With GGA-PBEsol, we obtain for CaZnHgF6 in #44 an electron effective mass m* of 0.47 m0.

With r²SCAN+D3(BJ)-ATM, we obtain for LaAlIn2O6 in R-3 an electron effective mass m* of 0.40 m0.

With r²SCAN, we obtain for NaFeTiTe3 in #2 an electron effective mass m* of 1.80 m0.

Calculations on Ge2S3H2 in #148 (biaxially strained by -0.75% in the (0001) plane) with r²SCAN+D3(BJ) yield an electron effective mass m* of 0.73 m0.

Calculations on TaO(AsO4) in #85 with r²SCAN yield an electron effective mass m* of 0.71 m0.

Calculations on Ca6CrN5 in #193 with r²SCAN yield an electron effective mass m* of 4.60 m0.

Calculations on Cs2Hg2MnCl4 in #139 with r²SCAN+rVV10 yield an electron effective mass m* of 0.45 m0.

Calculations on corundum-type diindium trioxide in #167 (-4.5% [1-100] uniaxial strain, lateral dimensions fixed) with BLYP yield an electron effective mass m* of 0.18 m0. In experiments on unstrained In2O3 (Ia-3), the electron mass is 0.3 m_e (density-of-states).

With LDA, we obtain for SiBiSe3 in R-3 an electron effective mass m* of 0.12 m0.

With r²SCAN, we obtain for K2ZnSi4O10 in #19 an electron effective mass m* of 0.51 m0.

Calculations on YZrSbO6 in #162 with LDA yield an electron effective mass m* of 0.56 m0.

Calculations on C3S8 in #2 with HSE06+D3 yield an electron effective mass m* of 1.90 m0.

Calculations on BaCu2O2 in #141 (+2% [100] uniaxial strain, lateral dimensions fixed) with GGA-PBEsol yield an electron effective mass m* of 0.34 m0.

Calculations on Ba2HfSe4 in P21/m with HSE06 yield an electron effective mass m* of 0.61 m0.

Calculations on Ti2HgBr4 in #12 with TM (remark: doubtful: the gap is so narrow that the bands may be inverted) yield an electron effective mass m* of 1.44 m0.

With r²SCAN+rVV10, we obtain for C5H4ClN3O2 in #62 an electron effective mass m* of 5.50 m0.

Calculations on KO3At in #161 with r²SCAN yield an electron effective mass m* of 0.32 m0.

Calculations on Sc2InGa2N5 in #12 with optB88-vdW yield an electron effective mass m* of 0.55 m0.

With SCAN, we obtain for YGe2TaO8 in #119 an electron effective mass m* of 1.63 m0.

With r²SCAN, we obtain for La2Ti3O9 in #12 an electron effective mass m* of 0.78 m0.

Calculations on AgPuCl6 in #148 with r²SCAN+rVV10 yield an electron effective mass m* of 27.00 m0.

Calculations on CuNCO in #63 with SCAN+rVV10 yield an electron effective mass m* of 0.54 m0.

Calculations on C6H12Cl2MnN4O2 in #14 with r²SCAN+rVV10 yield an electron effective mass m* of 15.00 m0.

Calculations on dizinc pyrophosphate (Zn2P2O7) in #2 with r²SCAN yield an electron effective mass m* of 0.44 m0.